Simulation summary

Within PBEsol, ordered In0.5Sc0.5N (P-4m2, tetragonal) (constrained to the InGaN2 lattice) is found to have a lowest optical phonon at the zone centre (negative if imaginary) of 130.5 cm⁻¹, a mean electronic relative permittivity of 6.627 and a long-wavelength refractive index (mean over directions) of 2.574.

Within PET-OMat-S (machine-learned potential), Ta5WC6 (C2/m, monoclinic) is found to have a lowest optical phonon at the zone centre (negative if imaginary) of -72.08 cm⁻¹.

Within PBEsol, SrZn2Ge2 (I4/mmm, tetragonal) is found to have a lowest optical phonon at the zone centre (negative if imaginary) of -48.11 cm⁻¹.

hcp Ag (P63/mmc) (+3% uniaxial strain along [1-100], other dimensions held) was studied in PBEsol, where its lowest optical phonon at the zone centre (negative if imaginary) equals 68.75 cm⁻¹, its electron-phonon coupling constant λ equals 0.156 and its electrons' mean free path at 300 K equals 40.11 nm. As measured, unstrained Ag (Fm-3m) has an electron–phonon coupling constant of 0.1 (point-contact (transport-like) lambda, free-electron model, point-contact spectroscopy).

CdZn5S4Se2 (P3m1, trigonal) was studied in Stillinger-Weber (force field), where its lowest optical phonon at the zone centre (negative if imaginary) equals 39.60 cm⁻¹.

Within rev-vdW-DF2, Heusler LiAg2Sn is found to have a lowest optical phonon at the zone centre (negative if imaginary) of 85.11 cm⁻¹.

ScInAlN3 (P3m1, trigonal) (uniaxial strain ε = +1% along [0001]) was studied in PBEsol, where its lowest optical phonon at the zone centre (negative if imaginary) equals 126.8 cm⁻¹.

titanium mononitride (-3.6% [110] uniaxial strain, lateral dimensions fixed) was studied in PBE, where its lowest optical phonon at the zone centre (negative if imaginary) equals 508.6 cm⁻¹.

An isolated sheet of indium(I) iodide was studied in PBEsol, where its lowest optical phonon at the zone centre (negative if imaginary) equals 26.85 cm⁻¹.

hexagonal close-packed yttrium was studied in PBEsol, where its lowest optical phonon at the zone centre (negative if imaginary) equals 88.63 cm⁻¹, its electron-phonon coupling constant λ equals 0.659 and its electrons' mean free path at 300 K equals 2.218 nm. When it is measured, the electron–phonon coupling constant is 0.3 (α).

Ti2NbCN2 (P3m1, trigonal) was studied in PBEsol, where its lowest optical phonon at the zone centre (negative if imaginary) equals 159.4 cm⁻¹, its resistivity from phonons at 300 K (in the basal plane) equals 24.41 μΩ cm, its resistivity from phonons at 300 K (along c) equals 21.86 μΩ cm, its electron-phonon coupling constant λ equals 0.749 and its electrons' mean free path at 300 K equals 3.691 nm.

Within MACE-MPA-0 (machine-learned potential), ScYAlN3 (P3m1) is found to have a lowest optical phonon at the zone centre (negative if imaginary) of 130.8 cm⁻¹.

Within LDA, LiMgRhSn (F-43m, cubic) is found to have a lowest optical phonon at the zone centre (negative if imaginary) of 152.3 cm⁻¹.

Within PBE+D3(BJ), cuprite copper(I) oxide is found to have a lowest optical phonon at the zone centre (negative if imaginary) of 64.05 cm⁻¹.

Within PBEsol, AuInSn (P4/nmm, tetragonal) is found to have a lowest optical phonon at the zone centre (negative if imaginary) of 43.74 cm⁻¹.

GeSi3 (P3m1) (+0.8% biaxial strain in the (0001) plane) was studied in PBEsol, where its lowest optical phonon at the zone centre (negative if imaginary) equals 79.51 cm⁻¹, its mean lattice thermal conductivity at 300 K equals 58.99 W/(m K), its lattice thermal conductivity across the c axis at 300 K equals 68.84 W/(m K) and its mean lattice thermal conductivity at 300 K with a single isotope of each element equals 66.10 W/(m K). Measurements on Si0.75Ge0.25 (alloy, amorphous) find a thermal conductivity of 0.76 W/(m K) (film, differential 3-omega) and a thermal conductivity of 0.76 W/(m K) (298 K, cross-plane, sputtered film).